First-principles data

With DFT (r2SCAN), we obtain for rhombohedral Hf4CN3 in R-3m a heat capacity at constant volume (50 K) of 32.8 J/(mol K), a heat capacity at constant volume (100 K) of 76.0 J/(mol K), a heat capacity at constant volume (200 K) of 127.2 J/(mol K), a heat capacity at constant volume (298 K) of 156.8 J/(mol K), a heat capacity at constant volume (600 K) of 186.4 J/(mol K) and a heat capacity at constant volume (1000 K) of 194.4 J/(mol K). With DFT (r2SCAN), we obtain for Zr3SnS in Pnma a convex hull distance ΔE_hull of 5 meV atom⁻¹, a cohesive energy of 5.74 eV/atom, a density of states at the Fermi level of 0.41 per eV per atom, a bare Sommerfeld coefficient of 4.80 mJ/(mol K²), a density ρ of 6.79 g/cm^3 and an energy of formation including the spin-orbit interaction of -1.087 eV/atom. Calculations on La3Bi2Ga3O12 in Ia-3d with r2SCAN, harmonic yield a band-edge frequency ratio f_upper/f_lower of the first phononic bandgap calculated with r2SCAN (1 if no gap exists) of 1.03, a zero-point energy (r2SCAN) of 54.1 meV atom⁻¹ and a r²SCAN-calculated S_vib at 298 K of 484 J/(mol K). With DFT (r2SCAN), we obtain for tetragonal Sc3Ru4Ga in P4/mmm a convex hull distance ΔE_hull of 34 meV atom⁻¹, a cohesive energy of 5.52 eV/atom, a density of states at the Fermi level of 0.89 per eV per atom, a bare Sommerfeld coefficient of 16.80 mJ/(mol K²) and a density ρ of 8.10 g/cm^3. Calculations on tetragonal Lu2FeGa8 in P4/mmm with DFT (r2SCAN) yield a convex hull distance ΔE_hull of 4 meV atom⁻¹, a cohesive energy of 3.68 eV/atom, a density of states at the Fermi level of 0.32 per eV per atom, a bare Sommerfeld coefficient of 8.2 mJ/(mol K²) and a density ρ of 8.46 g/cm^3. With PBEsol+DMFT, we obtain for cubic HfRhNiSn in F-43m a Sommerfeld coefficient γ of 6.964 mJ/(mol K²). With PBEsol+DMFT, we obtain for orthorhombic YRhPtPd in Pmmm a Sommerfeld coefficient γ of 13.160 mJ/(mol K²). With a learned potential, harmonic, at constant volume, without any electrons' part, on a structure that the potential relaxed and DFT didn't, we obtain for orthorhombic LiBa3GaP2H2S in Pmm2 a constant-volume heat capacity C_V at 298 K (MLIP, harmonic approximation) of 198 J/(mol K). With DFT (r2SCAN), we obtain for Cr5Se6S2 in P-3m1 a convex hull distance ΔE_hull of 41 meV atom⁻¹, a cohesive energy of 3.78 eV/atom, a density of states at the Fermi level of 0.28 per eV per atom, a bare Sommerfeld coefficient of 8.6 mJ/(mol K²) and a density ρ of 5.13 g/cm^3. With DFT (r2SCAN), we obtain for tetragonal YIrBN in P4/nmm a convex hull distance ΔE_hull of 0.0 meV atom⁻¹, a cohesive energy of 6.85 eV/atom, a density of states at the Fermi level of 0.13 per eV per atom, a bare Sommerfeld coefficient of 1.24 mJ/(mol K²), a density ρ of 9.82 g/cm^3 and an energy of formation including the spin-orbit interaction of -1.292 eV/atom. Calculations on La2MgSnO6 in P21/c with DFT (r2SCAN) yield a vibrational entropy S_vib at T = 50 K of 14 J/(mol K), a vibrational entropy S_vib at T = 100 K of 54 J/(mol K), a vibrational entropy S_vib at T = 200 K of 141 J/(mol K), a vibrational entropy S_vib at T = 298 K of 213 J/(mol K), a vibrational entropy S_vib at T = 600 K of 368 J/(mol K) and a vibrational entropy S_vib at T = 1000 K of 490 J/(mol K). Calculations on orthorhombic Ba(NH3)(BH4)2 in Pnma with DFT (r2SCAN) yield a vibrational entropy S_vib at T = 50 K of 21 J/(mol K), a vibrational entropy S_vib at T = 100 K of 61 J/(mol K), a vibrational entropy S_vib at T = 200 K of 136 J/(mol K), a vibrational entropy S_vib at T = 298 K of 195 J/(mol K), a vibrational entropy S_vib at T = 600 K of 332 J/(mol K) and a vibrational entropy S_vib at T = 1000 K of 464 J/(mol K). With PBEsol+DMFT, we obtain for MnNi2Al4 in R-3m a Sommerfeld coefficient γ of 59.374 mJ/(mol K²). With DFT (r2SCAN), we obtain for L12 FePd3 a convex hull distance ΔE_hull of 2 meV atom⁻¹, a cohesive energy of 4.40 eV/atom, a density of states at the Fermi level of 0.46 per eV per atom, a bare Sommerfeld coefficient of 4.32 mJ/(mol K²) and a density ρ of 10.83 g/cm^3. In the lab, it shows a Sommerfeld coefficient of 32.68 mJ/(mol K²) (atomically ordered alloy). With DFT (r2SCAN), we obtain for Nb2Zn3Al3 in Pmmm a convex hull distance ΔE_hull of 26 meV atom⁻¹, a cohesive energy of 3.85 eV/atom, a density of states at the Fermi level of 0.28 per eV per atom, a bare Sommerfeld coefficient of 5.36 mJ/(mol K²) and a density ρ of 6.33 g/cm^3. With DFT (r2SCAN), we obtain for monoclinic NbCuZn11 in C2/m a convex hull distance ΔE_hull of 36 meV atom⁻¹, a cohesive energy of 2.10 eV/atom, a density of states at the Fermi level of 0.24 per eV per atom, a bare Sommerfeld coefficient of 7.3 mJ/(mol K²) and a density ρ of 7.99 g/cm^3. With DFT (r2SCAN), we obtain for orthorhombic LaNi4Al in Cmmm a convex hull distance ΔE_hull of 0.0 meV atom⁻¹, a cohesive energy of 4.77 eV/atom, a density of states at the Fermi level of 0.37 per eV per atom, a bare Sommerfeld coefficient of 5.28 mJ/(mol K²) and a density ρ of 7.57 g/cm^3. Calculations on Y3Sc5 in P4/mmm with DFT (r2SCAN) yield a convex hull distance ΔE_hull of 83 meV atom⁻¹, a cohesive energy of 3.98 eV/atom, a density of states at the Fermi level of 1.41 per eV per atom, a bare Sommerfeld coefficient of 26.56 mJ/(mol K²) and a density ρ of 3.59 g/cm^3. With DFT (r2SCAN), we obtain for Cr2MnRuN in Amm2 a convex hull distance ΔE_hull of 213 meV atom⁻¹, a cohesive energy of 4.45 eV/atom, a density of states at the Fermi level of 0.57 per eV per atom, a bare Sommerfeld coefficient of 6.75 mJ/(mol K²) and a density ρ of 7.72 g/cm^3. Calculations on tetragonal La3Zn2 in P4/mmm with DFT (r2SCAN) yield a convex hull distance ΔE_hull of 6 meV atom⁻¹, a cohesive energy of 3.22 eV/atom, a density of states at the Fermi level of 0.94 per eV per atom, a bare Sommerfeld coefficient of 11.05 mJ/(mol K²) and a density ρ of 6.37 g/cm^3. Calculations on orthorhombic GdYScSbO7 in Imma with DFT (r2SCAN) yield a vibrational entropy S_vib at T = 50 K of 14 J/(mol K), a vibrational entropy S_vib at T = 100 K of 54 J/(mol K), a vibrational entropy S_vib at T = 200 K of 142 J/(mol K), a vibrational entropy S_vib at T = 298 K of 219 J/(mol K), a vibrational entropy S_vib at T = 600 K of 384 J/(mol K) and a vibrational entropy S_vib at T = 1000 K of 518 J/(mol K). Calculations on orthorhombic BiPd3O6 in Cmmm with DFT (r2SCAN) yield a convex hull distance ΔE_hull of 35 meV atom⁻¹, a cohesive energy of 3.87 eV/atom, a density of states at the Fermi level of 0.24 per eV per atom, a bare Sommerfeld coefficient of 5.6 mJ/(mol K²), a density ρ of 8.37 g/cm^3 and an energy of formation including the spin-orbit interaction of -0.665 eV/atom. With r2SCAN+rVV10, we obtain for monoclinic GeSiS3 in P2_1/c a vibrational entropy S_vib at T = 50 K of 16.5 J/(mol K), a vibrational entropy S_vib at T = 100 K of 47.0 J/(mol K), a vibrational entropy S_vib at T = 200 K of 100.0 J/(mol K), a vibrational entropy S_vib at T = 298 K of 140.0 J/(mol K), a vibrational entropy S_vib at T = 600 K of 220.0 J/(mol K) and a vibrational entropy S_vib at T = 1000 K of 282.0 J/(mol K). With DFT (r2SCAN), we obtain for orthorhombic Co2NiPt in Pmm2 a convex hull distance ΔE_hull of 72 meV atom⁻¹, a cohesive energy of 4.99 eV/atom, a density of states at the Fermi level of 0.89 per eV per atom, a bare Sommerfeld coefficient of 8.36 mJ/(mol K²), a density ρ of 12.81 g/cm^3 and an energy of formation including the spin-orbit interaction of -0.041 eV/atom.